r2SCAN+U run on Be2MnO3 in Pna2_1, orthorhombic finished: modulus of rigidity = 89 GPa, E-modulus = 230 GPa